1. GeSe2 (Fdd2), interstitial Li: r2SCAN, against HSE06's band edges (remark: relaxed again to a volume 10% larger than its try's) EC − ED 0.62 eV, deepest defect energy level (above the VBM or below the CBM, whichever is closer) 0.62 eV
2. Sn3Ba4O10 (Cmce, #64), Se_Sn center: r2SCAN, against HSE06's band edges EC − ED 2.74 eV, deepest defect energy level (above the VBM or below the CBM, whichever is closer) 1.92 eV